| Formula | Symmetry | System | Method | Result |
|---|---|---|---|---|
| anglesite (PbSO4) | Pnma | (001) surface, 2 O termination above S | DFT (r2SCAN) | outward shift δz of outer O atoms with respect to mid-slab 0.00 angstrom |
| Sr2Au4Ga3Sn | P-4m2 | - | DFT (r2SCAN) | ΔEf -0.62 eV per atom |
| Rb2FePu3O12 | C2/m | - | DFT (r2SCAN) | electron effective mass at 17° from the normal to the ab plane 4.7 m₀; electron effective mass along b 5.7 m₀; electron m* at 17° relative to the a axis 12 m₀ |
| Y3BSe2 | Fddd | - | DFT (r2SCAN) | Y 4d orbital occupancy per atom 1.9; B 2p orbital occupancy per atom 2.7; B 2p-band center vs. EF (occupied states) -0.57 eV; Se 4p orbital occupancy per atom 4.7; Se 4p-band center vs. EF (occupied states) -3.80 eV |